Calculated properties

orthorhombic Sc2IF5 (Cmmm)
functional: r²SCAN
modulus of rigidity (G): 20 GPa
Young's modulus: 52 GPa

monoclinic C8H12N6O7 (P21)
functional: r2SCAN+rVV10 shifted to the HSE06 gap
n(589 nm) for E ⊥ bc: 1.68
refractive index at 589 nm for light polarized along b: 1.72
refractive index for 589 nm light polarised parallel to the c-axis: 1.89

monoclinic ZrSn2S4Se2 (C2/m), atomically thin sheet, layer count 1
functional: PET-MAD-S 1.6+D3(BJ) (machine-learned potential)
formation energy: -0.87 eV atom⁻¹

B1 cesium bromide
functional: r²SCAN
V/N: 49.0 Å³/atom